At the DFT (LDA) level, GaAlN2 (I-42d) shows a unit cell volume of 170.7 Å³ and a number of formula units Z of 4.
At the rev-vdW-DF2 level, Ba2 Bi1 S8 Sb3 (Cm, no. 8) shows a unit-cell volume of 771.2 Å³ and a number of formula units Z of 2.
At the r2SCAN0 level, LaIr2 (Fd-3m) shows a conventional cell volume of 448.8 Å³ and a number of formula units Z of 8.
At the DFT-r2SCAN level, Al3 H13 Li4 (P4̄3m, no. 215) shows a cell volume V of 455.0 Å³, a number of formula units Z of 1 and a volume per atom of 22.75 Å³.
According to r2SCAN+SOC, Tl2ThSnS4 (P2/m) has a unit-cell volume of 224.8 Å³ and a number of formula units Z of 1.
At the DFT-PBEsol level, Cd1 S1 (P6₃mc, no. 186) shows a cell volume V of 198.5 Å³ and a number of atoms in the cell of 8.
According to DFT-r2SCAN, Cr1 Mn1 Si2 (P2₁, no. 4) has a unit cell volume of 95.12 Å³, a number of formula units Z of 2 and a volume per atom of 11.89 Å³.
According to DFT-HSE06, BaScAgSe3 (Cmcm) has a cell volume V of 612.6 Å³ and a number of formula units Z of 4.